Crystal  Space group  Method  Result
orthorhombic Pb2CuPuS5  #36  r2SCAN  resistivity–mean free path product along the worst axis 722 ×10⁻¹⁶ Ω m²
tetragonal GdLuHg2  #123  r2SCAN  resistivity–mean free path product along the worst axis 34.9 ×10⁻¹⁶ Ω m²
triclinic Mg4Ag2ZnGa2  #2  r2SCAN  resistivity–mean free path product along the worst axis 19.5 ×10⁻¹⁶ Ω m²
rhombohedral CuIn2SbO6  #146  r2SCAN  resistivity–mean free path product along the worst axis 567 ×10⁻¹⁶ Ω m²
tetragonal Ca2Pt4Si3As  #115  r2SCAN  resistivity–mean free path product along the worst axis 62.7 ×10⁻¹⁶ Ω m²
tetragonal MnCu5In2  #123  r2SCAN  resistivity–mean free path product along the worst axis 28.3 ×10⁻¹⁶ Ω m²
MgPd2Au6  P42/mnm  r2SCAN  resistivity–mean free path product along the worst axis 15.1 ×10⁻¹⁶ Ω m²
tetragonal MgNi4Si2  #140  r2SCAN  resistivity–mean free path product along the worst axis 15.1 ×10⁻¹⁶ Ω m²
tetragonal LaRu2Zn2B  #123  r2SCAN  resistivity–mean free path product along the worst axis 22.2 ×10⁻¹⁶ Ω m²
orthorhombic La2MnGe3  #25  r2SCAN  resistivity–mean free path product along the worst axis 31.6 ×10⁻¹⁶ Ω m²; spin polarization P of the electric current 13 %
trigonal LaYNi2Ga2  #164  r2SCAN  resistivity–mean free path product along the worst axis 14.3 ×10⁻¹⁶ Ω m²
LaYRh2Ge4  Immm  r2SCAN  resistivity–mean free path product along the worst axis 73.8 ×10⁻¹⁶ Ω m²
tetragonal Mg2Cu6P5  #139  r2SCAN  resistivity–mean free path product along the worst axis 32.0 ×10⁻¹⁶ Ω m²
hexagonal YPd3Zn2  #191  r2SCAN  resistivity–mean free path product along the worst axis 20.4 ×10⁻¹⁶ Ω m²
Ti15NbO32  P-4m2  r2SCAN+U  resistivity–mean free path product along the worst axis 622 ×10⁻¹⁶ Ω m²
monoclinic Gd5Ru2  #15  r2SCAN  resistivity–mean free path product along the worst axis 39.4 ×10⁻¹⁶ Ω m²; spin polarization P of the electric current 2 %
triclinic Cu3AuZn3  #2  r2SCAN  resistivity–mean free path product along the worst axis 12.2 ×10⁻¹⁶ Ω m²
Y4Ag2AuAl  R-3m  r2SCAN  resistivity–mean free path product along the worst axis 18.6 ×10⁻¹⁶ Ω m²
monoclinic RhGa6  #15  r2SCAN  resistivity–mean free path product along the worst axis 19.2 ×10⁻¹⁶ Ω m²
orthorhombic Hf3Ti2Sn  #65  r2SCAN  resistivity–mean free path product along the worst axis 64.7 ×10⁻¹⁶ Ω m²
rhombohedral Y2AgZn16  #160  r2SCAN  resistivity–mean free path product along the worst axis 22.6 ×10⁻¹⁶ Ω m²
orthorhombic SrPtIn  #62  r2SCAN  resistivity–mean free path product along the worst axis 27.9 ×10⁻¹⁶ Ω m²
La3Ga2  C2/c  r2SCAN  resistivity–mean free path product along the worst axis 60.0 ×10⁻¹⁶ Ω m²; spin polarization P of the electric current 3 %
monoclinic Sc2GaSn  #11  r2SCAN  resistivity–mean free path product along the worst axis 37.3 ×10⁻¹⁶ Ω m²
orthorhombic Ca2Ir2ZnAl  #72  r2SCAN  resistivity–mean free path product along the worst axis 63.3 ×10⁻¹⁶ Ω m²
tetragonal WPd12Sn3  #123  r2SCAN  resistivity–mean free path product along the worst axis 60.5 ×10⁻¹⁶ Ω m²; spin polarization P of the electric current 18 %
tetragonal MnNi2Au  #123  r2SCAN  resistivity–mean free path product along the worst axis 10.0 ×10⁻¹⁶ Ω m²; spin polarization P of the electric current 64 %
V2WRu  P4/mmm  r2SCAN  resistivity–mean free path product along the worst axis 13.8 ×10⁻¹⁶ Ω m²
Y4ScS4  I4/m  r2SCAN  resistivity–mean free path product along the worst axis 18.6 ×10⁻¹⁶ Ω m²
Zr4PN2  Cmcm  r2SCAN  resistivity–mean free path product along the worst axis 28.8 ×10⁻¹⁶ Ω m²
tetragonal W2MnFe5B2  #127  r2SCAN  resistivity–mean free path product along the worst axis 19.3 ×10⁻¹⁶ Ω m²; spin polarization P of the electric current -10 %
orthorhombic FeNiCuGe2  #51  r2SCAN  resistivity–mean free path product along the worst axis 36.1 ×10⁻¹⁶ Ω m²